| Formula | Space group | Method | Result |
|---|---|---|---|
| Dy3NiAlS7 | P63 | DFT (r2SCAN) | EFG Vzz (Ni) 1.10 ×10²¹ V/m²; ηQ(Ni) 0.00; magnitude of the Ni quadrupole coupling constant 4.31 MHz; frequency of the uppermost Ni NQR line 2.15 MHz; EFG Vzz (Al) -0.189 ×10²¹ V/m²; ηQ(Al) 0.00 |
| TlZnAlF6 | Imma | DFT (r2SCAN) | EFG Vzz (Tl) -3.79 ×10²¹ V/m²; ηQ(Tl) 0.22; EFG Vzz (Zn) -2.67 ×10²¹ V/m²; ηQ(Zn) 0.80; magnitude of the Zn quadrupole coupling constant 7.88 MHz; frequency of the uppermost Zn NQR line 2.16 MHz |
| NbRuPtCu | Pmmm | DFT (r2SCAN) | EFG Vzz (Nb) 1.74 ×10²¹ V/m²; magnitude of the Nb quadrupole coupling constant 13.5 MHz; frequency of the uppermost Nb NQR line 2.20 MHz; EFG Vzz (Ru) -7.26 ×10²¹ V/m²; ηQ(Ru) 0.77 |
| TlBaLaBr6 | P-31c | r2SCAN+rVV10 | EFG Vzz (La) 2.74 ×10²¹ V/m²; ηQ(La) 0.00; magnitude of the La quadrupole coupling constant 13.6 MHz; frequency of the uppermost La NQR line 2.92 MHz; EFG Vzz (Br) -6.88 ×10²¹ V/m²; ηQ(Br) 0.71 |
| SrAg2Ge2 | I4/mmm | DFT (r2SCAN) | EFG Vzz (Ge) 2.88 ×10²¹ V/m²; ηQ(Ge) 0.00; magnitude of the Ge quadrupole coupling constant 13.6 MHz; frequency of the uppermost Ge NQR line 2.27 MHz |
| ZrTeS | P3m1 | r2SCAN+rVV10 | EFG Vzz (Zr) -0.60 ×10²¹ V/m²; ηQ(Zr) 0.00; magnitude of the Zr quadrupole coupling constant 2.56 MHz; frequency of the uppermost Zr NQR line 0.768 MHz; EFG Vzz (Te) -9.53 ×10²¹ V/m²; ηQ(Te) 0.00 |
| Ba2InMoO6 | R-3m | r2SCAN+U | EFG Vzz (In) 0.34 ×10²¹ V/m²; ηQ(In) 0.00; magnitude of the In quadrupole coupling constant 6.30 MHz; frequency of the uppermost In NQR line 1.05 MHz |
| CeCuGa3 | I4mm | DFT (r2SCAN) | EFG Vzz (Cu) -0.51 ×10²¹ V/m²; ηQ(Cu) 0.29; magnitude of the Cu quadrupole coupling constant 2.72 MHz; frequency of the uppermost Cu NQR line 1.38 MHz |
| Ba3Sr3AuIn2 | P-62m | DFT (r2SCAN) | EFG Vzz (Ba) 9.78 ×10²¹ V/m²; ηQ(Ba) 0.66; magnitude of the Ba quadrupole coupling constant 55.8 MHz; frequency of the uppermost Ba NQR line 29.9 MHz; EFG Vzz (In) 17.7 ×10²¹ V/m²; ηQ(In) 0.00 |
| Ti3Fe | Cmcm | DFT (r2SCAN) | EFG Vzz (Fe) 4.69 ×10²¹ V/m²; ηQ(Fe) 0.02 |
| Y2Pd6Ge | P-3m1 | DFT (r2SCAN) | EFG Vzz (Y) 0.07 ×10²¹ V/m²; ηQ(Y) 0.00; EFG Vzz (Pd) -9.05 ×10²¹ V/m²; ηQ(Pd) 0.34; magnitude of the Pd quadrupole coupling constant 144 MHz; frequency of the uppermost Pd NQR line 42.4 MHz |
| Ba2YTiO6 | Fm-3m | DFT (r2SCAN) | EFG Vzz (Ba) 0.00 ×10²¹ V/m²; EFG Vzz (Y) 0.00 ×10²¹ V/m²; EFG Vzz (Ti) 0.00 ×10²¹ V/m²; EFG Vzz (O) -2.75 ×10²¹ V/m²; ηQ(O) 0.00; magnitude of the O quadrupole coupling constant 1.70 MHz |
| Sc2Ni2Ga | Cmmm | DFT (r2SCAN) | EFG Vzz (Sc) -1.15 ×10²¹ V/m²; ηQ(Sc) 0.39; magnitude of the Sc quadrupole coupling constant 6.14 MHz; frequency of the uppermost Sc NQR line 1.29 MHz; EFG Vzz (Ni) -5.78 ×10²¹ V/m²; ηQ(Ni) 0.89 |
| Fe(NH3)3F3 | P21/c | r2SCAN+U+rVV10 | EFG Vzz (Fe) -0.36 ×10²¹ V/m²; ηQ(Fe) 0.79 |
| BaRhAs | P213 | r2SCAN+rVV10 | EFG Vzz (Ba) -4.73 ×10²¹ V/m²; ηQ(Ba) 0.00; magnitude of the Ba quadrupole coupling constant 27.0 MHz; frequency of the uppermost Ba NQR line 13.5 MHz; EFG Vzz (Rh) 5.54 ×10²¹ V/m²; ηQ(Rh) 0.00 |
| AgCoSe2 | R3m | DFT (r2SCAN) | EFG Vzz (Ag) -10.3 ×10²¹ V/m²; ηQ(Ag) 0.00; EFG Vzz (Co) 2.81 ×10²¹ V/m²; ηQ(Co) 0.00; magnitude of the Co quadrupole coupling constant 28.5 MHz; frequency of the uppermost Co NQR line 6.11 MHz |
| Ba4Ag3Zn | Pmm2 | DFT (r2SCAN) | EFG Vzz (Zn) 2.93 ×10²¹ V/m²; ηQ(Zn) 0.91; magnitude of the Zn quadrupole coupling constant 8.66 MHz; frequency of the uppermost Zn NQR line 2.32 MHz |
| Sr2MnAlSe5 | Cmc21 | r2SCAN+rVV10 | EFG Vzz (Mn) -1.08 ×10²¹ V/m²; ηQ(Mn) 0.57; magnitude of the Mn quadrupole coupling constant 8.58 MHz; frequency of the uppermost Mn NQR line 2.44 MHz; EFG Vzz (Al) -1.37 ×10²¹ V/m²; ηQ(Al) 0.49 |
| Tm3Co11B4 | P6/mmm | DFT (r2SCAN) | EFG Vzz (B) -0.30 ×10²¹ V/m²; ηQ(B) 0.00; magnitude of the B quadrupole coupling constant 0.294 MHz; frequency of the uppermost B NQR line 0.147 MHz |
| Tl2AgAl3F12 | R-3m | DFT (r2SCAN) | EFG Vzz (Tl) -9.41 ×10²¹ V/m²; ηQ(Tl) 0.00; EFG Vzz (Ag) 5.03 ×10²¹ V/m²; ηQ(Ag) 0.00; EFG Vzz (Al) -2.21 ×10²¹ V/m²; ηQ(Al) 0.11 |
| delafossite LaCuO2 | R-3m | DFT (r2SCAN) | EFG Vzz (La) 24.5 ×10²¹ V/m²; ηQ(La) 0.00; magnitude of the La quadrupole coupling constant 122 MHz; frequency of the uppermost La NQR line 26.2 MHz; EFG Vzz (Cu) -9.53 ×10²¹ V/m²; ηQ(Cu) 0.00 |
| ZrTiFe2 | P4/mmm | DFT (r2SCAN) | EFG Vzz (Zr) -2.36 ×10²¹ V/m²; ηQ(Zr) 0.00; magnitude of the Zr quadrupole coupling constant 10.0 MHz; frequency of the uppermost Zr NQR line 3.01 MHz; EFG Vzz (Ti) 0.25 ×10²¹ V/m²; ηQ(Ti) 0.00 |
| C12H11ClN4O4 | P-1 | r2SCAN+rVV10 | EFG Vzz (Cl) 34.1 ×10²¹ V/m²; ηQ(Cl) 0.18; magnitude of the Cl quadrupole coupling constant 67.3 MHz; frequency of the uppermost Cl NQR line 33.8 MHz |
| CuSnAsS4 | Imma | DFT (r2SCAN) | EFG Vzz (As) -1.84 ×10²¹ V/m²; ηQ(As) 0.54; magnitude of the As quadrupole coupling constant 13.8 MHz; frequency of the uppermost As NQR line 7.24 MHz |
| RaCeBr4 | C2/c | r2SCAN+U | EFG Vzz (Ra) 13.3 ×10²¹ V/m²; ηQ(Ra) 0.44 |
| Ba2OBr2 | Ibam | r2SCAN+rVV10 | EFG Vzz (Ba) 16.9 ×10²¹ V/m²; ηQ(Ba) 0.69; magnitude of the Ba quadrupole coupling constant 96.6 MHz; frequency of the uppermost Ba NQR line 52.0 MHz; EFG Vzz (O) -0.86 ×10²¹ V/m²; ηQ(O) 0.29 |
| C28H34N8O4Se2 | P-1 | r2SCAN+rVV10 | EFG Vzz (Se) -53.2 ×10²¹ V/m²; ηQ(Se) 0.57 |
| La3Pt2Ga3 | P-62m | DFT (r2SCAN) | EFG Vzz (La) -7.08 ×10²¹ V/m²; magnitude of the La quadrupole coupling constant 35.2 MHz; frequency of the uppermost La NQR line 7.53 MHz; EFG Vzz (Ga) -4.79 ×10²¹ V/m²; ηQ(Ga) 0.17 |
| C4H12Cl2PdS2 | P21/c | r2SCAN+rVV10 | EFG Vzz (S) -17.0 ×10²¹ V/m²; ηQ(S) 0.66; magnitude of the S quadrupole coupling constant 28.5 MHz; frequency of the uppermost S NQR line 15.2 MHz; EFG Vzz (Cl) 19.0 ×10²¹ V/m²; ηQ(Cl) 0.14 |
| Cs2AgMgF6 | P4/mmm | DFT (r2SCAN) | EFG Vzz (Mg) -1.39 ×10²¹ V/m²; ηQ(Mg) 0.00; magnitude of the Mg quadrupole coupling constant 6.67 MHz; frequency of the uppermost Mg NQR line 2.00 MHz |
| Y2CuAg | P4/mmm | DFT (r2SCAN) | EFG Vzz (Y) 0.12 ×10²¹ V/m²; ηQ(Y) 0.00; EFG Vzz (Cu) 0.64 ×10²¹ V/m²; ηQ(Cu) 0.00; magnitude of the Cu quadrupole coupling constant 3.39 MHz; frequency of the uppermost Cu NQR line 1.69 MHz |
| Y2Ni3Zn | Fmmm | DFT (r2SCAN) | EFG Vzz (Zn) 7.72 ×10²¹ V/m²; ηQ(Zn) 0.04; magnitude of the Zn quadrupole coupling constant 22.8 MHz; frequency of the uppermost Zn NQR line 6.83 MHz |